Hf5Ru4Ni (P4/mmm), (110) surface, 4.5 Å film | r²SCAN | average nearest-neighbor distance: 2.596 Å | height difference between the highest and lowest nuclei in the film: 2.246 Å | min. internuclear distance: 2.530 Å
O9Te2V2 (P21/c, #14), Vac_O defect, 4e position (0.19, 0.64, 0.95), grown under conditions most conducive to this defect | r2SCAN with HSE06 band edges (remark: further charges may be stable) | formation energy in the +2 charge state with the Fermi level at the valence band maximum: -3.50 eV | formation energy in the +1 charge state with the Fermi level at the valence band maximum: -1.40 eV